a-S-Ga (19 at.% Ga, balance S) / r2SCAN with HSE06's shift (remark: a learned potential made the glass) / refractive index at 1550 nm: 2.169
a-Te-Si-In (31 at.% Si and 11 at.% In, balance Te) / r2SCAN with HSE06's shift (remark: a learned potential made the glass) / refractive index at 1550 nm: 3.103
a-Se-As-Si-Sb (19 at.% As, 18 at.% Si and 5 at.% Sb, balance Se) / r2SCAN with HSE06's shift (remark: a learned potential made the glass) / refractive index at 1550 nm: 2.459
a-Se-As-S (25 at.% As and 5 at.% S, balance Se) / r2SCAN with HSE06's shift (remark: a learned potential made the glass) / refractive index at 1550 nm: 2.782
a-Te-Se-Ga-Ge (30 at.% Se, 17 at.% Ga and 10 at.% Ge, balance Te) / r2SCAN with HSE06's shift (remark: a learned potential made the glass) / refractive index at 1550 nm: 3.420
amorphous Ge39Se61 / r2SCAN with HSE06's shift (remark: a learned potential made the glass) / refractive index at 1550 nm: 2.813
a-Te-Se-Ge (29 at.% Se and 5 at.% Ge, balance Te) / r2SCAN with HSE06's shift / refractive index at 1550 nm: 4.200
a-Te-Ge-Ga-Si (29 at.% Ge, 26 at.% Ga and 14 at.% Si, balance Te) / r2SCAN with HSE06's shift (remark: a learned potential made the glass) / refractive index at 1550 nm: 4.236
a-Se-Ga-As-Ge (12 at.% Ga, 10 at.% As and 6 at.% Ge, balance Se) / r2SCAN with HSE06's shift (remark: a learned potential made the glass) / refractive index at 1550 nm: 2.689
a-SiS$_4$ / r2SCAN with HSE06's shift (remark: a learned potential made the glass) / refractive index at 1550 nm: 1.900
a-Sb-Te-Se (35 at.% Te and 10 at.% Se, balance Sb) / r2SCAN with HSE06's shift (remark: a learned potential made the glass) / refractive index at 1550 nm: 5.369
a-Ge-Sb-Te-Se (25 at.% Sb, 18 at.% Te and 13 at.% Se, balance Ge) / r2SCAN with HSE06's shift (remark: a learned potential made the glass) / refractive index at 1550 nm: 4.843